Simulation summary

tetragonal KMnAs in No. 129; r²SCAN+rVV10 shifted to the HSE06 gap; long-wavelength index of refraction 2.70; high-frequency dielectric constant 7.30; 589 nm refractive index 3.27; optical anisotropy Δn in the long-wavelength limit 0.218; Δn at 589 nm 0.444; photon energy hν at the 1 per micron onset of direct absorption 1.93 eV
trigonal Zn$_3$P$_2$S$_8$ in No. 164; r²SCAN shifted to the HSE06 gap; long-wavelength index of refraction 2.31; high-frequency dielectric constant 5.32; 589 nm refractive index 2.41; optical anisotropy Δn in the long-wavelength limit 0.188; Δn at 589 nm 0.227; Abbe value 18
LiAg2AsO4 in I-4; r²SCAN shifted to the HSE06 gap; long-wavelength index of refraction 1.91; high-frequency dielectric constant 3.64; 589 nm refractive index 1.97; optical anisotropy Δn in the long-wavelength limit 0.026; Δn at 589 nm 0.034; photon energy hν at the 1 per micron onset of direct absorption 2.72 eV
monoclinic Sr$_2$YbTaO$_6$ in No. 14; r²SCAN shifted to the HSE06 gap; long-wavelength index of refraction 1.82; high-frequency dielectric constant 3.32; 589 nm refractive index 1.84; optical anisotropy Δn in the long-wavelength limit 0.006; Δn at 589 nm 0.006; Abbe value 70